First-principles data

[r2SCAN+U, with independent particles] alpha-Cu3V2O8, gap: own, wavelength: 193, period: 100, width: 30, height: 150: real part of the film's complex refractive index at 193 nm = 1.98, imaginary refractive index k of the film at 193 nm = 1.28